Calculated properties

At the r²SCAN level, CsCl-type RuAl shows an average DOS within approximately ±0.2 eV of the Fermi level of 0.758 states/eV per atom, a Fermi-surface average of v$_F$ of 5.805 10⁵ m/s, a direction-averaged ω$_p$ of 8.036 eV and a direction-averaged resistivity scaling figure of merit (ρ$_{0λ}$) of 5.542 10⁻¹⁶ Ω m². According to BLYP, Mo(111) surface (Im$\bar{3}$m, cubic) (4.5-Å-thick slab) (remark: doubtful) has an average DOS within approximately ±0.2 eV of the Fermi level of 0.718 states/eV per atom.